First-principles data

Crystal; Space group; Method; Result
marcasite FeS2; No. 58; PET-OMAD-S+D3(BJ) (machine-learned potential); unit cell volume (Z = 2) 75.94 Å³
N2PbSi; No. 122; r2SCAN; "cell volume 217.2 Å³; number of atoms in the cell 16"
O3SbSm3; No. 12; r²SCAN+rVV10; volume of the unit cell (28 atoms) 555.5 Å³
SnSi3; R3m; GFN1-xTB (tight binding); "unit cell volume (hexagonal axes) 289.5 Å³; number of formula units Z 3"